- rhombohedral CaSn2 (No. 166): DFT (PBEsol) mass per unit volume 5.03 g cm⁻³, energy above the convex hull of competing phases 35 meV per atom, electronic DOS g(E_F) 0.21 per eV per atom
- monoclinic Ba2CuZnCr2F14 (No. 15): HSE06 hybrid DFT magnitude of the largest Cr magnetic moment within atomic spheres 2.41 Bohr magnetons, magnitude of the largest Cu magnetic moment within atomic spheres 0.83 Bohr magnetons
- monoclinic Ba2MgAl2As4 (No. 12): r2SCAN+rVV10 ΔE(VB1–VB2) 1.04 eV
- triclinic TlUH2Cl8 (No. 2): r2SCAN+rVV10 average partial charge on thallium by Bader partitioning 0.80 e, average partial charge on uranium by Bader partitioning 2.50 e, average partial charge on hydrogen by Bader partitioning 0.36 e, average partial charge on chlorine by Bader partitioning -0.50 e
- Zn2SiO4 (I-42d), interstitial O, in the growth that favours it most: r2SCAN with HSE06 band edges (remark: further charges may be stable) formation energy in the +1 charge state with the Fermi level at the valence band maximum 1.99 eV, formation energy in the 0 charge state with the Fermi level at the valence band maximum 3.36 eV, formation energy in the -1 charge state with the Fermi level at the valence band maximum 6.72 eV, formation energy in the -2 charge state with the Fermi level at the valence band maximum 9.82 eV
- Ba3Mg2Cu2P4 (P-3m1): r2SCAN meta-GGA optical permittivity ε_opt 9.40, phonon contribution to the static permittivity 8.22, real part of the refractive index 3.07, birefringence Δn 0.347, below-gap reflectance 0.258, electronic polarizability α_e 46.7 Å³ per formula unit
- orthorhombic PbZn2(BO3)2 (No. 56): r2SCAN meta-GGA K/G 2.30, compressional wave velocity 3.98 km s⁻¹, transverse speed of sound 2.09 km s⁻¹, average sound speed v_avg 2.33 km s⁻¹, Debye temperature T_D 292 K, κ_L,min 0.80 W/mK
- tetragonal Ba2Zn7In (No. 115): r2SCAN meta-GGA number of 5p electrons per indium atom in filled states 3.3, E_F-referenced center of mass of the occupied In 5p partial DOS -2.28 eV